{"formula": "trigonal BaMgCu₂V₂O₈", "sg": "P3̄, no. 147", "xc": "PBEsol", "unit cell volume (14 atoms) [Å³]": 170.7, "volume per atom [Å³]": 12.19}